First-principles data

PBEsol predicts that TiMoN2 in #44 (-2.4% (001) biaxial strain) has a G_VRH of 278.9 GPa, an E_VRH of 678.6 GPa, a strain energy E_s of 30.93 meV/atom, an average in-plane stress (tensile positive) of -22.03 GPa, a Hill-averaged Poisson ratio of 0.217 and a longitudinal sound velocity v_l (polycrystalline) of 9.992 km/s.
PET-OMat-S+D3(BJ) (machine-learned potential) gives ordered Al0.25Sc0.25In0.5N in #160 a G_VRH of 115.4 GPa, an E_VRH of 288.9 GPa, an elastic tensor component C11 of 363.5 GPa, an elastic tensor component C12 of 131.8 GPa, an elastic tensor component C13 of 89.45 GPa and an elastic tensor component C33 of 397.0 GPa.